DFT results

Within r²SCAN, La2SnO5 (Pbam) is found to have an elastic constant (C11) of 201 GPa, an elastic constant (C12) of 110 GPa, an elastic constant (C13) of 106 GPa, an elastic constant (C22) of 263 GPa, an elastic constant (C23) of 128 GPa and an elastic constant (C33) of 325 GPa.
C5H4CuN2O4 (P21/c) was studied in r2SCAN+rVV10, where its elastic constant (C46) equals -3.7 GPa.
Within r2SCAN+rVV10, C₁₃H₁₄N₂O₄ (P2₁, monoclinic) is found to have an elastic constant (C46) of 3.6 GPa.
Ga₅P₃Se₂S (Pmm2, orthorhombic) was studied in r²SCAN, where its elastic constant (C44) equals 38.7 GPa, its elastic constant (C55) equals 50.5 GPa and its elastic constant (C66) equals 18.6 GPa.
Sr₃Ca₄Ag₄ (Immm, orthorhombic) was studied in r²SCAN, where its elastic constant (C44) equals 10.1 GPa, its elastic constant (C55) equals 12.0 GPa and its elastic constant (C66) equals 15.2 GPa.
Within r²SCAN, BaAl₂Si₂ (Pnma, orthorhombic) is found to have an elastic constant (C11) of 94.5 GPa, an elastic constant (C12) of 39.5 GPa, an elastic constant (C13) of 35.6 GPa, an elastic constant (C22) of 121 GPa, an elastic constant (C23) of 31.4 GPa and an elastic constant (C33) of 135 GPa.
La₂RuAg (P2/m, monoclinic) was studied in r²SCAN, where its elastic constant (C46) equals 5.0 GPa.
Within r²SCAN, GdMoO₄F (P2₁/c, monoclinic) is found to have an elastic constant (C46) of 4.2 GPa.